Computed values

* C6H16N2S4W (P-1): r²SCAN+rVV10 field gradient Vzz (W) 4.35 ×10²¹ V/m², field gradient's asymmetry (W) 0.51
* Zn8CrTa7O28 (P1): r2SCAN formation energy -2.47 eV/atom